| crystal | space group | theory | ε″ (interband, 0.5 eV) | ε″ (interband, 0.75 eV) | ε″ (interband, 1 eV) | ε″ (interband, 1.25 eV) | ε″ (interband, 1.5 eV) | ε″ (interband, 2 eV) |
|---|---|---|---|---|---|---|---|---|
| cubic Ti3Ni | #223 | DFT-r2SCAN | 92 | 70 | 50 | 44 | 42 | 27 |
| cubic La2RuGa6 | #225 | DFT-r2SCAN | 48 | 45 | 21 | 16 | 17 | 22 |